{"compound": "B₂PSb", "space_group": "P3m1, #156", "method": "PBE", "unit cell volume (Z = 1) [Å³]": 59.57}
{"compound": "MgPdAuGa", "space_group": "Pmmm", "method": "r2SCAN", "unit cell volume [Å³]": 63.52, "number of atoms in the cell": 4, "volume per atom [Å³]": 15.88}
{"compound": "MgSnO₃", "space_group": "R3m, #160", "method": "optB88-vdW", "unit cell volume (hexagonal axes) [Å³]": 208.4, "number of atoms in the cell": 15, "volume per atom [Å³]": 13.89}
{"compound": "thoreaulite (SnTa₂O₆)", "method": "r2SCAN", "unit cell volume [Å³]": 466.9, "number of atoms in the cell": 36, "volume per atom [Å³]": 12.97}
{"compound": "SnPbGe₂", "space_group": "Pmc2₁, #26", "method": "MACE-MPA-0 (machine-learned potential)", "unit cell volume [Å³]": 241.9, "number of formula units Z": 2}
{"compound": "Sr2Zn15Ga2", "space_group": "R-3m", "method": "r2SCAN", "unit cell volume (hexagonal axes) [Å³]": 949.0, "number of atoms in the cell": 57}
{"compound": "CuF", "space_group": "P6₃mc, #186", "method": "SevenNet-l3i5 (machine-learned potential)", "unit cell volume [Å³]": 47.32, "number of formula units Z": 2}
{"compound": "Ir₂PtAl₃", "space_group": "Cmmm, #65", "method": "HSE06", "unit cell volume [Å³]": 164.2, "number of formula units Z": 2}